[r2SCAN's harmonic phonons, and in part a learned potential's expansion of a structure that it relaxed and DFT didn't] K2LiCoH6 (space group P-3m1): band-gap ZPR with r2SCAN phonons = -777 meV, vibrational correction to the static bandgap at 300 K from r2SCAN lattice dynamics = -984 meV, slope of E_g(T) near 300 K with phonons from r2SCAN = -1.014 meV/K